First-principles data

LDA predicts that WZr2S6 [C2/m] has a unit cell volume (18 atoms) of 341.6 Å³ and a volume per atom of 18.98 Å³. r²SCAN gives AlCo3Si4 [R-3m] a volume of the unit cell (hexagonal axes, 24 atoms) of 293.8 Å³ and a volume per atom of 12.24 Å³. r²SCAN gives Zn2CuLa2 [C2/m] a unit-cell volume (20 atoms) of 463.6 Å³. r²SCAN+rVV10 predicts that HgBiO2I [Pnma] has a unit-cell volume of 491.2 Å³ and a number of formula units Z of 4. r²SCAN gives L10 AuCu [P4/mmm] a unit cell volume (2 atoms) of 29.06 Å³ and a volume per atom of 14.53 Å³. r²SCAN gives Zr2PbBaO6 [Cmcm] a volume of the conventional unit cell (40 atoms) of 583.1 Å³ and a volume per atom of 14.58 Å³. LDA gives Mg4P2Se [P4/mmm] a unit-cell volume of 144.2 Å³, a number of formula units Z of 1 and a volume per atom of 20.59 Å³. HSE06 predicts that Ba3SiS4O [R3m] has a unit cell volume (hexagonal axes) of 757.2 Å³ and a number of formula units Z of 3. r²SCAN predicts that NaGaSe2O8 [C2/m] has a unit-cell volume (24 atoms) of 311.5 Å³ and a volume per atom of 12.98 Å³. r²SCAN predicts that ordered Cd0.5Hg0.5Se [Pmn2_1] has a volume of the conventional unit cell of 233.6 Å³ and a number of atoms in the cell of 8. r²SCAN+rVV10 predicts that MnLuCsSe3 [Cmcm] has a conventional cell volume (24 atoms) of 701.5 Å³. MACE-MPA-0 (machine-learned potential) gives ReMnSb8 [P1] a volume of the conventional unit cell (Z = 1) of 267.1 Å³. r²SCAN gives Ni16Mo6Ge7 [Fm-3m] a volume of the unit cell of 1428 Å³ and a number of formula units Z of 4. GGA-PBEsol gives Al2Cu2WCr [P4mm] a unit cell volume (Z = 1) of 78.45 Å³. r²SCAN gives MoV10 [C2/m] a cell volume V (22 atoms) of 299.0 Å³ and a volume per atom of 13.59 Å³. rMS-RPBEl predicts that sodium hexafluorostannate (Na2SnF6) [P-31m] has a unit cell volume of 134.6 Å³, a number of atoms in the cell of 9 and a volume per atom of 14.95 Å³. HSE06+D3 gives cinnabar CdTe [P3121] a cell volume V (6 atoms) of 178.0 Å³. LDA predicts that Ge5Si8C [R3m] has a volume of the conventional unit cell (hexagonal axes) of 795.4 Å³ and a number of formula units Z of 3. r²SCAN gives ScGa2BN4 [P3m1] a conventional cell volume of 86.62 Å³, a number of formula units Z of 1 and a volume per atom of 10.83 Å³. EAM (force field) predicts that Pt2NiCo8 [Cm] has a unit cell volume (Z = 2) of 255.5 Å³. GFN1-xTB (tight binding) gives NbWMo2Se8 [P3m1] a conventional cell volume of 228.2 Å³ and a number of formula units Z of 1. PET-OMAD-S (machine-learned potential) gives Sc2BGe2 [I4/mmm] a cell volume (Z = 2) of 179.3 Å³ and a volume per atom of 17.93 Å³. rev-vdW-DF2 gives Hg2SO4 [P2/c] a unit cell volume (Z = 2) of 240.2 Å³. r²SCAN+rVV10 gives Bi3SbI4 [Cm] a unit-cell volume (Z = 2) of 641.6 Å³. GGA-PBE predicts that LiKTe [P4/nmm] has a cell volume of 182.6 Å³, a number of formula units Z of 2 and a volume per atom of 30.44 Å³. r²SCAN predicts that YVS4 [I41/amd] has a cell volume V (Z = 4) of 578.3 Å³. r²SCAN gives Sc2EuO4 [Cmcm] a volume of the conventional unit cell of 346.6 Å³, a number of atoms in the cell of 28 and a volume per atom of 12.38 Å³. GGA-PBEsol predicts that Mo2IrRh [P4/mmm] has a unit cell volume (Z = 1) of 57.58 Å³. GGA-PBEsol predicts that SiGe [Cc] has a unit-cell volume of 680.7 Å³, a number of formula units Z of 16 and a volume per atom of 21.27 Å³. PW91 predicts that cubic perovskite CaSnO3 [Pm-3m] has a unit cell volume of 67.24 Å³, a number of formula units Z of 1 and a volume per atom of 13.45 Å³. PET-MAD-S 1.6 (machine-learned potential) predicts that ordered Sc0.5Al0.5N [R-3m] has a volume of the conventional unit cell (hexagonal axes) of 117.0 Å³ and a number of atoms in the cell of 12. GGA-PBE predicts that Tm2CoAl2Ge4 [Cmce] has a volume of the conventional unit cell (36 atoms) of 637.9 Å³ and a volume per atom of 17.72 Å³.